DFT results

| crystal | space group | functional | lead of the best altermagnetic order over the best other [meV per magnetic atom] | mean altermagnetic splitting [eV] | largest altermagnetic splitting [eV] |
|---|---|---|---|---|---|
| CoF3 | C2/c | PBE+U | 42.2 | 0.048 | 0.24 |
| Fe₂SiO₄F | C2/c | PBE+U | 24.5 | 0.146 | 0.59 |